Within r2SCAN, La$_{3}$Sb$_{2}$Te in P6$_{3}$/mmc is found to have a formation energy of -1.66 eV per atom.
Within PBEsol, Ni$_{8}$Al in I4/mmm is found to have a formation energy of -0.18 eV per atom.